Calculated properties

RbF·H$_{2}$O (space group C2/m); r2SCAN; unit-cell volume: 290.6 Å³; number of atoms in the cell: 20
HfSi5N8 (space group Pm); PBE; unit-cell volume (14 atoms): 163.0 Å³; volume per atom: 11.65 Å³
NiPdIn4 (space group P4/mmm); HSE06; unit-cell volume (6 atoms): 123.9 Å³
FeTeSe (space group Pmn2$_{1}$); PBEsol; unit-cell volume: 108.7 Å³; number of formula units Z: 2
Mo5Ge3C (space group P63/mcm); r2SCAN; unit-cell volume (18 atoms): 252.4 Å³
Ti$_{4}$CdAu (space group Pmmn); r2SCAN (remark: doubtful: it relaxed to a cell whose proportions differ from the given one's by over 8%); unit-cell volume: 210.3 Å³; number of formula units Z: 2
Ti$_{2}$W (space group P$\bar{3}$m1); r2SCAN; unit-cell volume (3 atoms): 48.96 Å³
rubidium hexafluorotantalate(V) (space group R$\bar{3}$); r2SCAN+rVV10; unit-cell volume (hexagonal axes, 24 atoms): 369.4 Å³; volume per atom: 15.39 Å³
La$_{2}$RhSn$_{4}$ (space group Amm2); PBEsol; unit-cell volume: 363.8 Å³; number of atoms in the cell: 14
SrPdAuAsBi (space group P4/nmm); HSEsol; unit-cell volume: 231.8 Å³; number of atoms in the cell: 10; volume per atom: 23.18 Å³
Mg$_{5}$CuIn (space group P4/mmm); rSCAN; unit-cell volume (7 atoms): 145.8 Å³
AuAg$_{2}$Sn$_{4}$ (space group C2/m); HSE06; unit-cell volume (14 atoms): 328.8 Å³